Computed values

ScInCrF$_6$ [C2, #5] was studied in r2SCAN+U, where its width of the fully spin-polarized energy window below the VBM equals 1.51 eV and its onset of opposite-spin states above the bottom of the conduction band equals 0.49 eV.
Zn$_2$V$_4$O$_9$ [P$\bar{1}$, #2] was studied in r2SCAN+U, where its width of the fully spin-polarized energy window below the VBM equals 2.10 eV and its onset of opposite-spin states above the bottom of the conduction band equals 1.22 eV.
Within r2SCAN+U, CrWO$_4$ [Cmmm, #65] is found to have a width of the fully spin-polarized energy window below the VBM of 0.31 eV and an onset of opposite-spin states above the bottom of the conduction band of 0.48 eV.
MnSnVF$_6$ [P$\bar{3}$1c, #163] was studied in r2SCAN+U, where its width of the fully spin-polarized energy window below the VBM equals 1.60 eV and its onset of opposite-spin states above the bottom of the conduction band equals 0.11 eV.
LiMgVF$_6$ [P4$_2$nm, #102] was studied in r2SCAN+U, where its width of the fully spin-polarized energy window below the VBM equals 3.13 eV and its onset of opposite-spin states above the bottom of the conduction band equals 1.26 eV.
NaNiP$_3$O$_9$ [R3, #146] was studied in r2SCAN+U, where its width of the fully spin-polarized energy window below the VBM equals 0.02 eV and its onset of opposite-spin states above the bottom of the conduction band equals 0.60 eV.
barium cerium niobate [I4/m, #87] was studied in r2SCAN+U, where its width of the fully spin-polarized energy window below the VBM equals 3.09 eV and its onset of opposite-spin states above the bottom of the conduction band equals 0.06 eV.
Within r2SCAN+U, LiBaVF$_6$ [C2, #5] is found to have a width of the fully spin-polarized energy window below the VBM of 3.49 eV and an onset of opposite-spin states above the bottom of the conduction band of 1.25 eV.